PdRbPS<sub>4</sub> [I4/mcm, #140] by r2SCAN+rVV10 → distance to the next valence band 0.23 eV
Zn<sub>15</sub>V [P-6m2, #187] by r2SCAN meta-GGA → shear modulus 35.1 GPa, Young's modulus 93.7 GPa, Poisson ratio 0.34, density 7.54 g/cm³, hydrostatic bulk modulus 94.8 GPa, universal anisotropy index 0.10
CH<sub>8</sub>N<sub>4</sub>O<sub>4</sub>Se [P-1, #2] by rVV10 → electron effective mass 1.03 m_e
Rh<sub>2</sub>HgSe<sub>4</sub> [Fd-3m, #227] by r2SCAN meta-GGA → mean Bader charge (Hg) 0.39 e, mean Bader charge (Rh) 0.38 e, mean Bader charge (Se) -0.28 e
Pd<sub>2</sub>NiTe<sub>2</sub> [Ibam, #72] by r2SCAN meta-GGA → elastic constant (C44) 26.2 GPa, elastic constant (C55) 21.5 GPa, elastic constant (C66) 35.5 GPa
LaTaN2S [P4mm] by GGA-PBEsol → formation energy -1.6 eV/atom
ScIrPdIn [F-43m] by r2SCAN meta-GGA → states at the Fermi level 0.47 per eV per atom
PS [P2<sub>1</sub>/c, #14] by r2SCAN+rVV10 → mean Bader basin volume (P) 20.1 Å³, mean Bader basin volume (S) 27.9 Å³
ULiNaI<sub>6</sub> [P-31c, #163] by r2SCAN+U → calculated band gap 1.4 eV
orthorhombic RuB<sub>2</sub> (001) on a hexagonal WS<sub>2</sub> (0001) substrate by r2SCAN+rVV10 with HSE06 band edges (remark: this method failed a lab check: a barrier's change between two metals on one substrate) → electron barrier 0.389 eV, hole barrier 1.11 eV
Li8Mn5O10 [P1] by the RPA on the spins' coupling (on r2SCAN+U's orbitals) → lead of parallel spins by the RPA -27 meV per magnetic atom
W<sub>3</sub>ZrK<sub>2</sub>O<sub>12</sub> [R-3m, #166] by r2SCAN meta-GGA → energy above hull 42 meV/atom, cohesive energy 6.20 eV/atom, density 5.36 g/cm³, formation energy with spin-orbit coupling -2.555 eV/atom
NH<sub>4</sub>NaPO<sub>3</sub>F·H<sub>2</sub>O [Pc, #7], conduction electrons by r2SCAN + SOC → highest power factor over relaxation time (300 K) 3.0 ×10¹⁰ W/(m K² s), highest power factor over relaxation time (600 K) 8.4 ×10¹⁰ W/(m K² s), highest power factor over relaxation time (900 K) 15 ×10¹⁰ W/(m K² s)
Ru<sub>3</sub>CoV<sub>2</sub>GeAs [Pmm2, #25] by GGA-PBEsol → formation energy -0.2 eV/atom
Al<sub>2</sub>CaSe<sub>4</sub> [Cccm, #66] by GGA-PBEsol → lowest optical phonon at the zone centre (negative if imaginary) 46.91 cm⁻¹
AuPd<sub>4</sub>W [Pmmm, #47] by r2SCAN meta-GGA → mean Bader basin volume (W) 14.1 Å³, mean Bader basin volume (Pd) 15.1 Å³, mean Bader basin volume (Au) 17.5 Å³